First-principles data

We ran r2SCAN on tetragonal Ti3RuRh2 intermetallic (P4/mmm, No. 123) and found that its average volume of titanium atoms by Bader partitioning is 9.4 Å^3, its average volume of ruthenium atoms by Bader partitioning is 19.9 Å^3 and its average volume of rhodium atoms by Bader partitioning is 19.8 Å^3.
We ran r2SCAN on orthorhombic CuPO4 (Pnma, No. 62) and found that its average volume of copper atoms by Bader partitioning is 10.2 Å^3, its average volume of phosphorus atoms by Bader partitioning is 2.8 Å^3 and its average volume of oxygen atoms by Bader partitioning is 15.0 Å^3.
We ran r2SCAN on Heusler Pd2ZrAl (Fm-3m) and found that its average volume of palladium atoms by Bader partitioning is 21.3 Å^3, its average volume of zirconium atoms by Bader partitioning is 12.9 Å^3 and its average volume of aluminum atoms by Bader partitioning is 10.6 Å^3.
When B6C (R-3m) is calculated with r2SCAN, the average volume of boron atoms by Bader partitioning is 6.7 Å^3 and the average volume of carbon atoms by Bader partitioning is 14.0 Å^3.